| formula | space group | system | theory | remark | result | lab value |
|---|---|---|---|---|---|---|
| Ga3In2Sb5 | Cm, #8 | - | r2SCAN | - | calculated gap between filled and empty levels 0.000 eV | - |
| PdNa2Te2 | Cmc2_1, #36 | - | r2SCAN | without LO-TO splitting | highest zone-center phonon frequency 196 cm⁻¹ | - |
| Tl3NaTe4 | I422, #97 | - | HSE06 | - | net magnetic moment 0.00 μB per atom | - |
| Tc2SrO8 | I-4, #82 | - | PBE | - | volume 17.3 Å³ per atom | - |
| Zn2NaGe2 | I4/mmm, #139 | - | PBE | - | volume 19.7 Å³ per atom | - |
| lithia | Fm-3m, #225 | - | HSE06@PBE | - | calculated smallest direct gap 7.143 eV | - |
| cubic BAs | F-43m | - | GFN1-xTB (tight binding) | - | mean electron effective mass 0.35 electron masses | - |
| CuCdO4H4 | Pm, #6 | - | HSE06 | - | calculated least direct gap 3.61 eV | - |
| YAu2Zn | Fm-3m | - | r2SCAN | - | net magnetic moment 0.00 μB per atom | - |
| TaLiCs2S4 | Fddd, #70 | - | HSE06 | - | formation energy -1.43 eV per atom | - |
| lithium hexafluoroarsenate(V) | R-3, #148 | - | r2SCAN+rVV10 | - | static dielectric constant 4.9 | - |
| ZrTiCu2 | P4/mmm | (110) surface, 4.4 Å film | PBE | - | net magnetic moment 0.38 μB per atom | - |
| Ge2SeTe | - | 2D sheet | LDA | - | ionization potential 4.31 eV | - |
| NH4PI4 | P-1, #2 | - | r2SCAN+D4 | - | calculated least direct gap 1.98 eV | - |
| BiPbAu | F-43m, #216 | - | anisotropic Eliashberg theory in PBEsol, with spin-orbit coupling | - | superconducting temperature by anisotropic Eliashberg theory, with spin-orbit coupling 1.1 K | - |
| Ag2ZnSnS4 | I-4 | - | r2SCAN+rVV10 | - | calculated band gap 0.93 eV | - |
| Hg2S | Pn-3m, #224 | - | PBEsol | without LO-TO splitting | highest zone-center phonon frequency 174 cm⁻¹ | - |
| HfTi3O8 | Immm | +3.6% biaxial strain in the (001) plane | PBE | - | volume 11.9 Å³ per atom | - |
| TcSeS | F-43m, #216 | - | r2SCAN, averaged at 300 K | - | mean hole mass 0.53 mₑ | - |
| 211 MAX phase AlTi2C | - | +3% biaxial strain in the (0001) plane | r2SCAN | - | resistivity from phonons at 300 K (in the basal plane) 9.805 μΩ cm; resistivity from phonons at 300 K (along c) 36.30 μΩ cm; electron-phonon coupling constant λ 0.173; electrons' mean free path at 300 K 13.88 nm | unstrained AlTi2C (P63/mmc): resistivity 22.7 μΩ cm (ceramic), resistivity 23 μΩ cm (300 K) |
| Hg3O2Cl2 | I2_13, #199 | - | r2SCAN | - | density 7.12 g/cm³; energy above competing phases 88 meV/atom; cohesive energy 1.88 eV/atom | Hg3O2Cl2 (black monoclinic, P21/c): density 8.53 g/cm³ |
| cubic perovskite strontium titanium oxide | - | - | PBEsol | - | mean electronic relative permittivity 6.357; long-wavelength refractive index (mean over directions) 2.521; birefringence (extraordinary less ordinary index) 0.000 | electronic permittivity 5.2 (perovskite), refractive index 2.2907 (at 1400 nm); SrTiO3 (phase not stated): size of the birefringence 0.0024 (single crystal, fully 18O-substituted, approximate low-temperature maximum, under 1.40 kV/cm along [110], rotating analyzer) |
| NaTlF4 | P4/mmm | - | HSE06 | - | calculated band gap 3.95 eV | - |
| gamma-titanium monoaluminide | P4/mmm, #123 | +1% uniaxial strain along [110] | MEAM (force field) | - | volume 16.6 Å³ per atom | - |